Calculated properties

formula  space group  case  theory  result
RbTe  Pbam  -  an independent-particle absorption spectrum (r²SCAN, shifted to HSE06's gap)  high-frequency dielectric constant ε_∞ in the independent-particle approximation 5.35; polarization anisotropy of the absorption onset 1.08 eV; calculated blueshift of the optical absorption onset from the electronic band gap 0.59 eV
Cs₂RbKO₄  C2  gap: HSE06, wavelength: 589, thickness: 500  r²SCAN with independent particles and HSE06's gap  high-frequency dielectric constant ε_∞ in the independent-particle approximation 2.80